When SnCdSSe (P2/m) is calculated with DFT (PBEsol), the volume of the unit cell (8 atoms) is 185.1 Å³. We ran WC on HfRuIrTl (F-43m) and found that its unit cell volume is 269.9 Å³ and its number of atoms in the cell is 16. When hexagonal Ga3SmK3B12S12I (P6_322) is calculated with SCAN, the conventional cell volume is 1340 Å³ and the number of atoms in the cell is 64. We ran r2SCAN meta-GGA on MnAl2VSe5 (Cm) and found that its conventional cell volume (Z = 2) is 417.1 Å³ and its volume per atom is 23.17 Å³. When hP12-WB2 (P6_3/mmc) is calculated with rVV10, the unit-cell volume (Z = 4) is 112.2 Å³ and the volume per atom is 9.350 Å³. When orthorhombic PtIrMoTa (Pmmm) is calculated with DFT (PBEsol), the volume of the conventional unit cell is 60.69 Å³ and the number of formula units Z is 1. When rhombohedral Ni2Te3 (R-3) is calculated with r2SCAN meta-GGA, the conventional cell volume (hexagonal axes, 30 atoms) is 639.8 Å³. When orthorhombic SiTeS (I2_12_12_1) is calculated with DFT-LDA, the conventional cell volume (12 atoms) is 314.4 Å³. We ran DFT (PBEsol) on tetragonal Ta3SbO10 (P4mm) and found that its cell volume V (14 atoms) is 262.2 Å³ and its volume per atom is 18.73 Å³. When kagome-staircase V2Ni3O8 is calculated with DFT-LDA, the cell volume V (52 atoms) is 512.7 Å³ and the volume per atom is 9.860 Å³. We ran r2SCAN meta-GGA on tetragonal Al2TiGe (I4/mmm) and found that its conventional cell volume (Z = 4) is 248.2 Å³. When orthorhombic ordered In0.5Ga0.5P0.5Sb0.5 (Pmm2) is calculated with vdW-DF-cx, the unit cell volume (4 atoms) is 110.6 Å³ and the volume per atom is 27.66 Å³. When monoclinic ordered Si0.5Ge0.5 (C2/c) is calculated with GFN1-xTB (tight binding), the unit cell volume is 369.6 Å³ and the number of atoms in the cell is 16. When tetragonal Be2LiNaN2 (I4/mcm) is calculated with HSE06 hybrid DFT, the unit-cell volume is 231.6 Å³ and the number of formula units Z is 4. We ran r2SCAN meta-GGA on triclinic Bi3Ba8AsSe2 (P1) and found that its cell volume (Z = 1) is 554.7 Å³ and its volume per atom is 39.62 Å³. We ran MACE-MPA-0 (machine-learned potential) on cubic FeMoCr2 (Fm-3m) (remark: not the ground state) and found that its cell volume V is 208.1 Å³ and its number of formula units Z is 4.